HSE06 gives BaMgS2O8 (P-3m1) a theoretical electronic band gap of 7.66 eV.
r²SCAN predicts that BaAg2TiS4 (I222) has a theoretical electronic band gap of 0.59 eV.